We ran DFT-r2SCAN on K3InPu2O9 (P-3m1) and found that its magnetic moment is 2.00 μB per formula unit.

When NbFeTe (#216) is calculated with DFT-r2SCAN, the total spin moment is 0.76 μB/formula unit.

When Bi3Cd4Na (#166) is calculated with DFT-PBE, the total magnetic moment is 0.00 μB per formula unit.

We ran rSCAN on Cr4NiMgO8 (#216) (remark: another spin order may be lower) and found that its magnetic moment is 14.08 μB per formula unit.

We ran r²SCAN+rVV10 on HgEu2SrSe4 (#65) (remark: the magnetic order is undecided) and found that its net magnetic moment is 13.82 μB per formula unit.

We ran DFT-PBEsol on Cd3Ti3O (#227) and found that its total spin moment is 0.00 μB per formula unit.

We ran r²SCAN+U on Ti2Sr5O9 (#139) and found that its total spin moment is 0.00 μB/formula unit.

We ran r²SCAN+rVV10 on TlI (Cmcm) and found that its magnetic moment per formula unit is 0.00 μB.

When IrGe4 (#152) is calculated with r²SCAN+rVV10, the net moment per formula unit is 0.00 μB.

When half-Heusler BiPtLu is calculated with DFT-PBE, the net magnetic moment is 0.00 μB/formula unit.

We ran r²SCAN+rVV10 on SnMoO3 (Pc) and found that its magnetic moment is 0.00 μB per formula unit.

We ran r²SCAN+rVV10 on NbSr2O4 (#123) and found that its total spin moment per formula unit is 0.00 μB.

When Cs2AgF4 (Cmce) is calculated with DFT-HSE06, the total spin moment is 1.00 μB/formula unit.

We ran DFT-r2SCAN on Mo2MgCuN3 (#10) and found that its magnetic moment is 0.00 μB per formula unit.

We ran DFT-r2SCAN on ZnLa2Si2 (#194) and found that its total spin moment is 0.00 μB per formula unit.

When SnCa2SrTe4 (#166) is calculated with r²SCAN+rVV10, the magnetic moment is 0.00 μB/formula unit.